| compound | space group | system | theory | remark | result |
|---|---|---|---|---|---|
| cubic Co2MnSi(110)/cubic KTaO3(110) interface | - | - | r2SCAN+rVV10 | this method failed a lab check: work of separation | ideal work of separation 1.16 J m⁻² |
| Al4SrO7 | No. 31 | - | r2SCAN | - | static relative permittivity 11.3 |
| Ni6CoV | No. 38 | - | r2SCAN | - | V 3d projected DOS at the Fermi level (states/eV per V atom) 0.71; Co 3d projected DOS at the Fermi level (states/eV per Co atom) 0.76; Ni 3d projected DOS at the Fermi level (states/eV per Ni atom) 0.85 |
| Ti2ScNaO6 | No. 146 | - | MACE-MPA-0 (machine-learned potential) | - | compression modulus 125 GPa |
| cubic BaSnO3 | Pm-3m | interstitial O | r2SCAN with HSE06 band edges | - | zero-phonon line for electron capture in charge state +1 1.79 eV; relaxation energy for electron capture in charge state +1 0.81 eV; mean phonon energy ħω for electron capture at q = +1 98 meV; lower bound on the electron–phonon coupling strength (Huang–Rhys S) for electron capture at defect charge +1 8.3; classical barrier for nonradiative electron capture in the +1 charge state 0.30 eV; E_em (radiative e⁻ capture, initial charge +1) 0.98 eV |
| Zn3Rb2S4(011) slab | No. 72 | ZnS-terminated, with Rb beneath | r2SCAN | - | displacement of surface zinc atoms away from the middle of the slab -0.96 Å; displacement of surface sulfur atoms away from the middle of the slab 0.01 Å |
| ordered Cs0.5Rb0.5Po2 | No. 123 | - | r2SCAN+rVV10 | - | EFG tensor eigenvalue V_zz for Cs -9.31 ×10²¹ V/m²; EFG asymmetry (Cs) 0.00; absolute value of the nuclear quadrupole coupling constant of cesium 0.772 MHz; highest Cs NQR frequency 0.165 MHz; EFG tensor eigenvalue V_zz for Rb -3.60 ×10²¹ V/m²; EFG asymmetry (Rb) 0.00 |
| La3AgO6 | P2/m | La vacancy, site 2n at 0.39 0.5 0.23 | r2SCAN with HSE06 band edges | further charges may be stable | (+1/0) charge transition level above the VBM 1.10 eV; donor ionization energy (+1/0) 1.36 eV; acceptor ionization energy (0/-1) 1.51 eV; (0/-1) charge transition level below the CBM 0.96 eV; (-1/-3) charge transition level above the VBM 1.80 eV; (-1/-3) charge transition level below the CBM 0.66 eV |
| InCo3La6 | No. 11 | - | r2SCAN | - | density of states at the Fermi level 0.73 per eV per atom |
| B2Al4P5As | P3m1 | +1.5% biaxial strain in the (0001) plane | N12 | - | minimum optical phonon frequency ω_min at the Γ point (imaginary modes negative) 60.78 cm-1 |
| GaCu2Li4Ge | No. 115 | - | r2SCAN | - | EFG tensor eigenvalue V_zz for Cu 1.18 ×10²¹ V/m²; EFG asymmetry (Cu) 0.89; absolute value of the nuclear quadrupole coupling constant of copper 6.30 MHz; highest Cu NQR frequency 3.54 MHz; EFG tensor eigenvalue V_zz for Ga -1.34 ×10²¹ V/m²; EFG asymmetry (Ga) 0.00 |
| Co3YSi2 | No. 74 | - | r2SCAN | - | compression modulus 183 GPa |
| PdFeTe4 | No. 10 | - | r2SCAN+rVV10 | - | elastic stiffness C46 -9.0 GPa |
| Rb3BrF2 | No. 71 | - | r2SCAN+rVV10 | - | EFG tensor eigenvalue V_zz for Br 1.55 ×10²¹ V/m²; EFG asymmetry (Br) 0.11; absolute value of the nuclear quadrupole coupling constant of bromine 11.5 MHz; highest Br NQR frequency 5.78 MHz; EFG tensor eigenvalue V_zz for F 0.30 ×10²¹ V/m²; EFG asymmetry (F) 0.12 |
| Tl3Pm2ErTe6 | C2/m | - | r2SCAN+rVV10 | - | n(Tl 6s) per atom summed over filled states 1.9; normalized first moment of the occupied Tl 6s projected density of states about the VBM -5.39 eV; n(Tl 6p) per atom summed over filled states 1.0; n(Pm 5d) per atom summed over filled states 1.9; n(Er 5d) per atom summed over filled states 1.9; n(Te 5s) per atom summed over filled states 1.7 |
| Ta2Hf2Se2TeS5 | No. 8 | - | r2SCAN+rVV10 | - | ρ_calc 7.069 g/cm³; average distance from each atom to its closest neighbor 2.533 Å; length of lattice vector a 12.33 Å; unit-cell edge length b 7.084 Å; c-axis lattice parameter 8.670 Å; ∠(a, c) of the conventional cell 133.7 degrees |
| BiPbKBr6 | No. 163 | - | r2SCAN+rVV10 | - | E_hull 33 meV/atom; cohesion energy 2.86 eV/atom; ρ_calc 4.61 g/cm³; formation energy per atom including spin-orbit coupling -1.068 eV/atom |
| Cs3NbSe2Te2 | Fmm2 | - | HISS | - | electron effective mass m* 0.94 m_0 |
| InSe | I4/mmm | holes | r2SCAN + SOC | The undoped crystal's own electrons and holes change the coefficient by 10 μV/K or more up to 10²⁰ per cm³ at 300 K, up to 10²⁰ at 600 K and up to 10²⁰ at 900 K, and the second set's often at heavier doping and lower temperature too. Those values, of which some even have their sign reversed, hang on the overlap, and on giving electrons and holes the same relaxation time. r2SCAN can close a real gap. HSE06 gives these bands a gap of 0.13 eV | highest power factor normalised by the relaxation time at 300 K 9.9 ×10¹⁰ W/(m K² s); highest power factor normalised by the relaxation time at 600 K 32 ×10¹⁰ W/(m K² s); highest power factor normalised by the relaxation time at 900 K 60 ×10¹⁰ W/(m K² s) |
| bcc Li(110)/orthorhombic V2B3(111) interface | - | - | r2SCAN+rVV10 | - | ideal work of separation 2.33 J m⁻²; minimum interfacial distance 2.17 Å; CPD -1.66 eV |
| Be12Cr | No. 139 | - | r2SCAN | - | average phonon frequency of the Cr atoms 220 cm-1; average phonon frequency of the Be atoms 524 cm-1 |
| Ru3Zr5 | No. 123 | ε_[110] = -0.75%, uniaxial | r2SCAN+SOC | - | D(E) averaged from about 0.2 eV below to about 0.2 eV above E_F 0.651 states/eV per atom; strain energy 0.507 meV/atom; uniaxial normal stress (compression negative) -1.189 GPa |
| rhombohedral Bi(01-12)/orthorhombic P2O5(100) interface | - | - | r2SCAN+rVV10 with HSE06 band edges | this method failed a lab check: a barrier's change between two metals on one substrate | Schottky barrier Φ_n 0.757 eV; Schottky barrier Φ_p 6.85 eV |
| Cu4Zr2Se3S3 | Cm | -4.5% biaxial strain in the (001) plane, other dimensions held | r2SCAN | without LO-TO splitting | ω_max(Γ) 366 cm-1 |
| Pb3Li14K2O14 | No. 71 | - | r2SCAN | - | heat of formation -1.76 eV/atom |
| Ti4TaCrB4 | P3m1 | on the lattice of Ti4TaCrC4 | HSE06 | - | net magnetic moment μ 0.22 μB/atom |
| BeCd5S3Te3 | No. 8 | - | SevenNet-l3i5+D3(BJ) (machine-learned potential) | - | volume per atom 27.3 Å^3/atom |
| SnHf4C2Te | No. 187 | - | r2SCAN | - | unscreened Drude ħω_p 4.36 eV; minimum unscreened ħω_p over polarizations 2.13 eV; lowest-energy plasmon 18.90 eV; plasmonic quality factor −ε_1/ε_2 at 633 nm 0.03; α_s (opaque sample) 46 %; visible light transmittance of a 10 nm film 34 % |
| alpha-Al2O3 | - | p-type conduction | PBEsol on HSE06 bands + SOC | - | drift mobility along the a axis at 300 K 8.0 cm² V⁻¹ s⁻¹; drift mobility μ_c along c at T = 300 K 15 cm² V⁻¹ s⁻¹ |
| GaIn6Mg | No. 123 | - | r2SCAN | - | shortest In–Ga distance 3.21 Å; NN In–In separation 3.21 Å; shortest Mg–In distance 3.21 Å |
| Pt3Ti3Ge2C | No. 119 | - | r2SCAN | - | minimum optical phonon frequency ω_min at the Γ point (imaginary modes negative) 70.72 cm-1 |
| Zn5HgSe3Te3 | P3m1 | at 1 GPa | PBEsol | - | directionally averaged hole effective mass (harmonic mean) 0.153 m_0; median optical transition energy 4.326 eV |